DFT results

We ran DFT-HSE06 on Cs2SrCrI6 (C2/m) and found that its largest unsigned sphere-projected magnetic moment among chromium sites is 3.74 μB. We ran DFT-r2SCAN on the Ni₂Be₂Si(101̄0) surface (P3m1, trigonal) (nonmagnetic calculation) and found that its surface energy is 2.03 J/m^2.